[r2SCAN meta-GGA] MnCoPdSn (space group F-43m): conventional cell volume = 243.2 Å³, number of formula units Z = 4